Simulation summary

* La$_{2}$SnS$_{5}$ (Pbam), tin-site antimony, under the most favorable growth conditions for the defect: r2SCAN with HSE06 band edges defect formation enthalpy with the Fermi energy at midgap 0.09 eV
* K$_{3}$Gd(PO$_{4}$)$_{2}$ (P2$_{1}$/m): r2SCAN average net Bader charge per K atom 0.87 e, average net Bader charge per Gd atom 2.28 e, average net Bader charge per P atom 3.85 e, average net Bader charge per O atom -1.57 e